Computed values

GGA-PBE predicts that orthorhombic KSbF₆ (Cmcm) has a conventional cell volume (Z = 4) of 877.4 Å³ and a volume per atom of 27.42 Å³.

GGA-PBEsol gives orthorhombic SnSi₂CGe₂ (Imm2) a volume of the conventional unit cell (12 atoms) of 229.5 Å³.

r²SCAN predicts that beta-NaS (P63/mmc) has a unit-cell volume of 175.8 Å³ and a number of atoms in the cell of 8.

HSE predicts that monoclinic GaAlIn₂NAs₃ (Cm) has a cell volume V (16 atoms) of 346.4 Å³ and a volume per atom of 21.65 Å³.

WC predicts that cubic SnGaAu (F-43m) has a cell volume (Z = 4) of 269.0 Å³.

GFN1-xTB (tight binding) gives trigonal SnGe₃ (P3m1) a conventional cell volume of 104.6 Å³, a number of formula units Z of 1 and a volume per atom of 26.14 Å³.

MACE-MPA-0+D3(BJ) (machine-learned potential) predicts that monoclinic Bi₂Sb₂S₃TeSe₂ (Pm) has a unit cell volume of 539.5 Å³, a number of formula units Z of 2 and a volume per atom of 26.98 Å³.

GGA-PBE predicts that trigonal WLa₂O₆ (P-3m1) has a cell volume V (Z = 1) of 113.9 Å³ and a volume per atom of 12.65 Å³.

PET-OMat-S (machine-learned potential) gives CGe (C2/m) a unit cell volume of 198.2 Å³ and a number of formula units Z of 8.

PBE+D3(BJ) gives Sn3GeSe8 (P2/m) a unit cell volume of 296.5 Å³, a number of atoms in the cell of 12 and a volume per atom of 24.71 Å³.

r²SCAN gives rhombohedral In₃Ag₃Mg (R3m) a volume of the unit cell (hexagonal axes, Z = 3) of 444.6 Å³ and a volume per atom of 21.17 Å³.

PBE0 predicts that MgLiCuSiSTe3 (P1) has a volume of the conventional unit cell of 209.3 Å³ and a number of atoms in the cell of 8.